Computed values

Within PBEsol+DMFT, tetragonal praseodymium ruthenium silicide (PrRuSi) (space group P4/nmm, tetragonal) (on the lattice of PrCoSi) is found to have a γ of 5.589 mJ/(mol K²).
Within PBEsol+DMFT, tetragonal hafnium titanium zirconium oxide (HfTi2ZrO) (space group P4/mmm, tetragonal) is found to have a γ of 10.065 mJ/(mol K²).
Hf3Zr3PdSb2 (space group P-62m) (+3% biaxial strain in the (0001) plane) was studied in PBEsol+DMFT, where its γ equals 11.430 mJ/(mol K²).
TiB (space group Pnma) was studied in PBEsol+DMFT, where its γ equals 2.682 mJ/(mol K²). Measurements on it find a Sommerfeld coefficient of 2.96 mJ/(mol K²).
Within PBEsol+DMFT, rhombohedral Ni-Au-Sn compound Ni2AuSn4 (space group R-3m, rhombohedral) (+2.4% biaxial strain in the (11-20) plane) is found to have a γ of 7.560 mJ/(mol K²).
Within PBEsol+DMFT, Y4PdPtAl2 (space group Pmm2) is found to have a γ of 19.832 mJ/(mol K²).
rhombohedral Ir-Rh-Co-Ni compound IrRhCoNi(11-20) (space group R3m, rhombohedral) (3.9 Å film) was studied in PBEsol+DMFT, where its γ equals 70.72 mJ/(mol K²).
Within PBEsol+DMFT, tetragonal W-Ti-Al compound WTi2Al (space group P42/mmc, tetragonal) is found to have a γ of 19.420 mJ/(mol K²).
Within PBEsol+DMFT, the (110) surface of Zr3Fe (space group P4/mmm) (6.8 Å film) is found to have a γ of 11.060 mJ/(mol K²).
Ti2Au3 (space group P4/nmm) was studied in PBEsol+DMFT, where its γ equals 10.840 mJ/(mol K²).
Within PBEsol+DMFT, tetragonal Ti-In compound TiIn (space group P4/mmm, tetragonal) (on the lattice of MnIn) is found to have a γ of 4.288 mJ/(mol K²).
Within PBEsol+DMFT, rhombohedral Ru-Rh-Co compound Ru3Rh2Co2 (space group R-3m, rhombohedral) is found to have a γ of 41.307 mJ/(mol K²).